ordered In0.25Sc0.625Al0.125N [P3m1]
functional: PBE
cell volume: 229.8 Å³
number of atoms in the cell: 16